DFT-r2SCAN gives ordered Hf$_{0.5}$Zr$_{0.5}$O$_2$ in No. 12 (remark: without LO-TO splitting) a maximum zone-center phonon frequency (no LO-TO splitting) of 778 cm⁻¹. r2SCAN+U gives monoclinic FeAsO4 in P21/c (remark: without LO-TO splitting) a maximum zone-center phonon frequency (no LO-TO splitting) of 956 cm⁻¹. r2SCAN+U predicts that SrNi2F8 in C2 (remark: without LO-TO splitting) has a maximum zone-center phonon frequency (no LO-TO splitting) of 651 cm⁻¹. DFT-PBEsol gives PdF$_4$ in No. 43 ((001) in-plane biaxial strain of +1.6%) (remark: without LO-TO splitting) a maximum zone-center phonon frequency (no LO-TO splitting) of 658 cm⁻¹. DFT-r2SCAN predicts that Cu$_2$O in No. 74 (remark: has imaginary modes; without LO-TO splitting) has a maximum zone-center phonon frequency (no LO-TO splitting) of 673 cm⁻¹. Experimentally, Cu2O (Pn-3m) has a highest zone-centre phonon of 79 meV (Γ4- (Γ15-) mode). DFT-PBEsol gives Y$_3$ScC$_2$Te$_2$ in No. 156 (remark: without LO-TO splitting) a maximum zone-center phonon frequency (no LO-TO splitting) of 461 cm⁻¹. DFT-r2SCAN predicts that NaHoS$_2$ in No. 166 (remark: without LO-TO splitting) has a maximum zone-center phonon frequency (no LO-TO splitting) of 283 cm⁻¹. DFT-r2SCAN gives Ca2Ta2O7 in Fd-3m (remark: without LO-TO splitting) a maximum zone-center phonon frequency (no LO-TO splitting) of 911 cm⁻¹.